According to AM05, CdAu2Zn [P4/mmm, no. 123] has a conventional cell volume of 67.47 Å³ and a number of formula units Z of 1.

At the DFT-PBE level, CPb3 [P-4m2, no. 115] shows a cell volume of 114.0 Å³, a number of formula units Z of 1 and a volume per atom of 28.49 Å³.

According to DFT-r2SCAN, PbCd3S4 [Cm, no. 8] has a volume of the conventional unit cell (Z = 2) of 416.9 Å³ and a volume per atom of 26.06 Å³.

At the rev-vdW-DF2 level, V2Pt [Fmmm, no. 69] shows a unit-cell volume (12 atoms) of 167.8 Å³.